Computed values

LTT Nd2NiO4
functional: r²SCAN+U
cell volume: 368.5 Å³
number of formula units Z: 4

WRh in P4/mmm
functional: OFR2
cell volume: 29.02 Å³
number of atoms in the cell: 2